Simulation summary

formula  space group  system  functional  plasma energy in r2SCAN [eV]
intermetallic TaZn₂  Fd3̄m  spin-orbit: if heavy  the bands' velocities (r2SCAN, with PBEsol's spin-orbit correction)  4.09